Calculated properties

When AgScSeS (R3m) is calculated with r²SCAN+SOC, the carrier concentration n = p in the undoped material at 900 K is 7.1e+16 cm⁻³.
We ran DFT (r2SCAN) on tetragonal SrSc₄Au₅ (P4/mmm, No. 123) and found that its V/N is 20.7 A^3/atom.